With WC, we obtain for PdBaO3 (P63mc) a unit cell volume (Z = 2) of 147.4 Å³. With PET-OMat-S (machine-learned potential), we obtain for Al2Zn2Ca (I4/mmm) a unit cell volume (10 atoms) of 194.5 Å³. Calculations on Rb3FrSe2 (P-4m2) with MS0 yield a unit cell volume of 277.2 Å³, a number of atoms in the cell of 6 and a volume per atom of 46.20 Å³. Calculations on Ga2AgTa (P4/mmm) with TM yield a unit cell volume of 63.47 Å³ and a number of atoms in the cell of 4. Calculations on cubic ZrO2 (Fm-3m) with vdW-DF-C09 yield a unit cell volume of 130.9 Å³ and a number of formula units Z of 4. Calculations on SrSi (P21/c) with DFT-r2SCAN yield a unit cell volume (Z = 8) of 440.5 Å³ and a volume per atom of 27.53 Å³. With PBE+U, we obtain for InGd3O6 (R-3) a unit cell volume (hexagonal axes, 60 atoms) of 930.0 Å³. With SevenNet-0 (machine-learned potential), we obtain for ordered PbS0.25Se0.5Te0.25 (Cmmm) a unit cell volume of 490.8 Å³ and a number of atoms in the cell of 16.